Calculated properties

[r²SCAN] monoclinic Pd3Ni7 [#12]: ρ = 10.1 g/cc
[r2SCAN+rVV10] a-In0.91Sn0.09O1.545 (remark: a learned potential made the glass): mass density = 6.89 g/cc